{"compound": "Fe4Ti2O9", "space_group": "P-1", "method": "r2SCAN", "T_C [K]": 385, "MFA critical temperature T_c [K]": 679, "θ_CW [K]": -179, "bandwidth of the spin-wave dispersion [meV]": 123, "magnon stiffness constant D [meV Å²]": 209, "exchange stiffness A [pJ/m]": 4.3}
{"compound": "La3MgAl2O9", "space_group": "P-3m1", "method": "r2SCAN", "T_C [K]": 106, "MFA critical temperature T_c [K]": 136, "θ_CW [K]": 136, "bandwidth of the spin-wave dispersion [meV]": 649}
{"compound": "NiC6N2H4Br2", "space_group": "Pmc21", "method": "r2SCAN+rVV10", "T_C [K]": 6.5, "MFA critical temperature T_c [K]": 44, "θ_CW [K]": 44, "bandwidth of the spin-wave dispersion [meV]": 23}
{"compound": "Cr2TcAsO6", "space_group": "P1", "method": "r2SCAN+U", "T_C [K]": 291, "MFA critical temperature T_c [K]": 507, "θ_CW [K]": -524, "bandwidth of the spin-wave dispersion [meV]": 128, "magnon stiffness constant D [meV Å²]": 244, "exchange stiffness A [pJ/m]": 3.4}
{"compound": "PaVO4", "space_group": "Cmmm", "method": "r2SCAN", "T_C [K]": 40, "MFA critical temperature T_c [K]": 64, "θ_CW [K]": 64, "bandwidth of the spin-wave dispersion [meV]": 33, "magnon stiffness constant D [meV Å²]": 42, "exchange stiffness A [pJ/m]": 0.43}
{"compound": "Ti2Te3", "space_group": "C2/m", "method": "r2SCAN", "T_C [K]": 370, "MFA critical temperature T_c [K]": 592, "θ_CW [K]": 581, "bandwidth of the spin-wave dispersion [meV]": 585}
{"compound": "Rh8Zn", "space_group": "I4/mmm", "method": "r2SCAN", "T_C [K]": 178, "MFA critical temperature T_c [K]": 261, "θ_CW [K]": 257, "bandwidth of the spin-wave dispersion [meV]": 522}
{"compound": "Sr8Cr3RuO16", "space_group": "I422", "method": "r2SCAN", "T_C [K]": 337, "MFA critical temperature T_c [K]": 787, "θ_CW [K]": -543, "bandwidth of the spin-wave dispersion [meV]": 166}
{"compound": "Sr3CrTa2O9", "space_group": "P-3m1", "method": "r2SCAN", "T_C [K]": 419, "MFA critical temperature T_c [K]": 511, "θ_CW [K]": 511, "bandwidth of the spin-wave dispersion [meV]": 191}
{"compound": "MgMn2(BO3)2", "space_group": "R3", "method": "r2SCAN+U", "T_C [K]": 33, "MFA critical temperature T_c [K]": 56, "θ_CW [K]": -80, "bandwidth of the spin-wave dispersion [meV]": 5.8}
{"compound": "SrPd2F11", "space_group": "I4/mcm", "method": "r2SCAN", "T_C [K]": 52, "MFA critical temperature T_c [K]": 95, "θ_CW [K]": 95, "bandwidth of the spin-wave dispersion [meV]": 154}
{"compound": "VO2(B)", "space_group": "C2/m", "method": "r2SCAN", "T_C [K]": 378, "MFA critical temperature T_c [K]": 560, "θ_CW [K]": 525, "bandwidth of the spin-wave dispersion [meV]": 561, "measured": "VO2 (rutile, P42/mnm): Curie-Weiss temperature = -720 K (magnetic susceptibility)"}
{"compound": "Y2FeCoSi2", "space_group": "P-4m2", "method": "r2SCAN", "T_C [K]": 352, "MFA critical temperature T_c [K]": 637, "θ_CW [K]": -1060, "bandwidth of the spin-wave dispersion [meV]": 581}
{"compound": "NbVMoFe", "space_group": "F-43m", "method": "r2SCAN", "T_C [K]": 867, "MFA critical temperature T_c [K]": 1050, "θ_CW [K]": -716, "bandwidth of the spin-wave dispersion [meV]": 831}
{"compound": "KCuVCl5", "space_group": "C2/c", "method": "r2SCAN+U", "T_C [K]": 23, "MFA critical temperature T_c [K]": 28, "θ_CW [K]": 28, "bandwidth of the spin-wave dispersion [meV]": 11, "magnon stiffness constant D [meV Å²]": 61, "exchange stiffness A [pJ/m]": 0.25}
{"compound": "Ba3CaPt2O9", "space_group": "P-3m1", "method": "r2SCAN", "T_C [K]": 226, "MFA critical temperature T_c [K]": 341, "θ_CW [K]": 341, "bandwidth of the spin-wave dispersion [meV]": 383}
{"compound": "AgPbMn2Cl8", "space_group": "P-1", "method": "r2SCAN", "T_C [K]": 149, "MFA critical temperature T_c [K]": 190, "θ_CW [K]": 190, "bandwidth of the spin-wave dispersion [meV]": 32}
{"compound": "Ca2CrHfO6", "space_group": "P21/c", "method": "r2SCAN+U", "T_C [K]": 37, "MFA critical temperature T_c [K]": 52, "θ_CW [K]": 52, "bandwidth of the spin-wave dispersion [meV]": 34, "magnon stiffness constant D [meV Å²]": 51, "exchange stiffness A [pJ/m]": 0.36}
{"compound": "Ge2MoO6", "space_group": "C2/c", "method": "r2SCAN+U", "T_C [K]": 22, "MFA critical temperature T_c [K]": 60, "θ_CW [K]": 60, "bandwidth of the spin-wave dispersion [meV]": 31, "magnon stiffness constant D [meV Å²]": 22, "exchange stiffness A [pJ/m]": 0.15}
{"compound": "Fr2LiCoF6", "space_group": "C2/m", "method": "r2SCAN+U", "T_C [K]": 0.52, "MFA critical temperature T_c [K]": 0.73, "θ_CW [K]": -1.1, "bandwidth of the spin-wave dispersion [meV]": 0.13}
{"compound": "Ba4GdMn3O12", "space_group": "R-3m", "method": "r2SCAN", "T_C [K]": 52, "bandwidth of the spin-wave dispersion [meV]": 28}
{"compound": "Co2ScSnO6", "space_group": "R3", "method": "r2SCAN+U", "T_C [K]": 84, "MFA critical temperature T_c [K]": 100, "θ_CW [K]": 100, "bandwidth of the spin-wave dispersion [meV]": 31, "magnon stiffness constant D [meV Å²]": 106, "exchange stiffness A [pJ/m]": 1.2}